First-principles data

[SOGGA] BaSrCo₄P₈ [P4/mmm]: volume of the unit cell (14 atoms) = 228.2 Å³
[SOGGA] BeHg₄STe₄ [Imm2]: volume of the unit cell = 587.3 Å³, number of atoms in the cell = 20